Calculated properties

Q: What does r2SCAN give for Zr3Rh4Si4 (space group Immm)?
A: The ε$_2$ at 3 eV excluding the intraband (Drude) term is 15 and the ε$_2$ at 5 eV excluding the intraband (Drude) term is 8.7.

Task: estimate the r²SCAN+rVV10 result for BaRhBi$_2$ (space group Cmcm, orthorhombic).
Answer: ε$_2$ at 0.5 eV excluding the intraband (Drude) term 45, ε$_2$ at 0.75 eV excluding the intraband (Drude) term 37, ε$_2$ at 1 eV excluding the intraband (Drude) term 25, ε$_2$ at 1.25 eV excluding the intraband (Drude) term 20, ε$_2$ at 1.5 eV excluding the intraband (Drude) term 17 and ε$_2$ at 2 eV excluding the intraband (Drude) term 15